First-principles data

Formula & Space group & Method & Result \\
\hline
CsTlCl$_4$ & P2$_1$/c, #14 & r²SCAN+rVV10 & unit cell volume (24 atoms) 813.4 Å³ \\
Pd$_2$PtAl$_6$ & P1, #1 & r2SCAN meta-GGA & unit cell volume 296.5 Å³; number of formula units Z 2; volume per atom 16.47 Å³ \\
HfSi$_3$CGe$_3$ & R3m, #160 & HSE12 & unit cell volume (hexagonal axes, 24 atoms) 472.1 Å³; volume per atom 19.67 Å³ \\
BaMgPt$_2$Al & I$\bar{4}$m2, #119 & DFT (PBEsol) & unit-cell volume 212.0 Å³; number of atoms in the cell 10; volume per atom 21.20 Å³ \\
Na$_2$Ga$_2$S$_2$TeSe & Pm, #6 & DFT (PBEsol) & unit cell volume 213.6 Å³; number of formula units Z 1 \\
SrScIr$_4$ & F$\bar{4}$3m, #216 & PET-OMat-S (machine-learned potential) & volume of the unit cell 435.1 Å³; number of atoms in the cell 24 \\
B$_2$AsP & P$\bar{4}$m2, #115 & r2SCAN meta-GGA & unit-cell volume 50.53 Å³; number of atoms in the cell 4 \\
Nb2Mo5W5 & P2/c & HISS & cell volume V 380.4 Å³; number of formula units Z 2 \\
La$_3$Ti$_2$N$_6$ & I4/mmm, #139 & r2SCAN meta-GGA & unit cell volume 320.1 Å³; number of atoms in the cell 22 \\
Au$_2$AgSn & P$\bar{6}$m2, #187 & DFT (PBEsol) & volume of the unit cell 84.47 Å³; number of atoms in the cell 4 \\
Si6Ge5C & P31m & DFT (PBEsol) & cell volume V (Z = 1) 228.5 Å³; volume per atom 19.04 Å³ \\
Hf2Nb2SeS3Te4 & P1 & rVV10 & unit-cell volume 311.2 Å³; number of formula units Z 1 \\
CuAlAsCl & R3m, #160 & PBE+D3 & unit-cell volume (hexagonal axes) 211.6 Å³; number of formula units Z 3 \\
U$_3$ReO$_{12}$ & Im$\bar{3}$m, #229 & PBEsol+U & volume of the conventional unit cell (Z = 2) 535.4 Å³ \\
SrLu2HfO6 & R3 & r2SCAN meta-GGA & volume of the unit cell (hexagonal axes) 414.3 Å³; number of atoms in the cell 30 \\
PbSnO$_4$ & Cmmm, #65 & r2SCAN meta-GGA & conventional cell volume (Z = 2) 156.7 Å³; volume per atom 13.06 Å³ \\